{"formula": "CsKSbF6", "sg": "P3m1", "xc": "LDA", "D(E) averaged from about 0.2 eV below to about 0.2 eV above E_F [states/eV per atom]": 0.444}
{"formula": "orthorhombic SnGe₄", "sg": "Imma", "case": "+2.4% biaxial strain parallel to (100), zero out-of-plane strain", "xc": "HSE", "D(E) averaged from about 0.2 eV below to about 0.2 eV above E_F [states/eV per atom]": 0.027, "energy relative to the unstrained structure [meV per atom]": 13.69, "average in-plane stress (tensile positive) [GPa]": 3.369}
{"formula": "rhombohedral Ru₂PtNiAl₄(11-20) surface", "sg": "R-3m", "case": "10.5 Å thick layer", "xc": "r²SCAN", "remark": "doubtful", "D(E) averaged from about 0.2 eV below to about 0.2 eV above E_F [states/eV per atom]": 0.353}
{"formula": "tetragonal TaAu₂Cu(110) surface", "sg": "P4/mmm", "case": "8.2 Å thick layer", "xc": "GGA-PBEsol", "D(E) averaged from about 0.2 eV below to about 0.2 eV above E_F [states/eV per atom]": 0.693}